[DFT-r2SCAN] hexagonal Ga2S3: unit cell volume = 656.4 Å³, number of formula units Z = 6
[OFR2] YRu (Pm-3m): cell volume (Z = 1) = 38.28 Å³
[DFT (LDA)] trigonal ZrMoN2 (P-3m1): unit cell volume (Z = 1) = 42.70 Å³
[DFT-PBEsol] cubic GeTe: unit cell volume (Z = 4) = 204.8 Å³
[PET-OMAD-S (machine-learned potential)] Pb3ZnSTe3 (R3m): unit cell volume (hexagonal axes) = 850.0 Å³, number of formula units Z = 3
[rev-vdW-DF2] WSeTe (P-3m1): unit cell volume (6 atoms) = 137.8 Å³
[DFT-PBEsol] rhombohedral Fr2Pt2Br3Cl3 (R-3m): conventional cell volume (hexagonal axes, 30 atoms) = 797.7 Å³
[DFT-PBE] rhombohedral Ga3AlO6 (R3): volume of the conventional unit cell (hexagonal axes) = 292.4 Å³, number of formula units Z = 3
[DFT-PBEsol] WMo (Cmme): unit-cell volume = 124.3 Å³, number of formula units Z = 4
[rSCAN] zincblende HgSe (F-43m): unit cell volume = 237.9 Å³, number of formula units Z = 4, volume per atom = 29.73 Å³
[r²SCAN+D4] trigonal Al2PSb (P3m1): cell volume V = 97.89 Å³, number of formula units Z = 1
[DFT-PBE] SnSi2 (Fm-3m): cell volume V (Z = 4) = 281.6 Å³
[DFT-PBEsol] tetragonal MnFeNi6 (P4/mmm): unit-cell volume = 171.5 Å³, number of formula units Z = 2
[DFT-r2SCAN] Hg6S3Se2Te (P31m): conventional cell volume = 344.4 Å³, number of formula units Z = 1
[r²SCAN+rVV10] CsNaLa2Th5Sb8 (P2/m): volume of the unit cell = 1168 Å³, number of atoms in the cell = 34, volume per atom = 34.36 Å³
[r²SCAN+U+rVV10] KSrCrBr6 (P-31c): unit-cell volume (Z = 2) = 602.8 Å³